First-principles data

HSE06 with spin–orbit coupling gives valence-band holes in AsTeS2 (space group P1) a Seebeck coefficient at 900 K (doping 1e+18 per cm³) of 699 μV/K, a Seebeck coefficient at 900 K (doping 1e+19 per cm³) of 502 μV/K, a Seebeck coefficient at 900 K (doping 1e+20 per cm³) of 304 μV/K and a Seebeck coefficient at 900 K (doping 1e+21 per cm³) of 105 μV/K.